AgWF8 [Pm]
functional: r2SCAN+U
unit cell volume: 146.1 Å³
number of formula units Z: 1
volume per atom: 14.61 Å³

Mn3Si [Pm-3n]
functional: r²SCAN
unit cell volume (8 atoms): 101.9 Å³
volume per atom: 12.74 Å³

Ga$_3$NAs$_2$ [I$\bar{4}$m2, No. 119]
functional: PET-OMat-S (machine-learned potential)
unit cell volume: 229.6 Å³
number of formula units Z: 2

clinoenstatite-type magnesium metagermanate
functional: MACE-MPA-0 (machine-learned potential)
unit cell volume: 453.8 Å³
number of formula units Z: 8
volume per atom: 11.34 Å³

YScO$_4$ [Cm, No. 8]
functional: PBEsol
unit cell volume (12 atoms): 138.3 Å³
volume per atom: 11.53 Å³

UNp2HfN4 [P2/m]
functional: r²SCAN
unit cell volume (Z = 1): 111.0 Å³

Mg3Fe3O8 [C2/m]
functional: r2SCAN+U
unit cell volume: 299.6 Å³
number of atoms in the cell: 28
volume per atom: 10.70 Å³

hafnium germanate [P$\bar{4}$2$_1$m, No. 113]
functional: PBE+U
unit cell volume (12 atoms): 135.6 Å³

Na$_3$Ba$_3$AsSb$_2$ [P$\bar{6}$2m, No. 189]
functional: MS1
unit cell volume: 307.1 Å³
number of formula units Z: 1

pentafluorophenylsilver [Cmcm, No. 63]
functional: r2SCAN+D3(BJ)
unit cell volume (Z = 4): 601.5 Å³
volume per atom: 12.53 Å³

Ga$_4$AlN$_2$As$_3$ [R3m, No. 160]
functional: SevenNet-l3i5 (machine-learned potential)
unit cell volume (hexagonal axes): 545.7 Å³
number of formula units Z: 3

In$_2$TeS [Pmn2$_1$, No. 31]
functional: PET-MAD-S 1.6+D3(BJ) (machine-learned potential)
unit cell volume (8 atoms): 225.4 Å³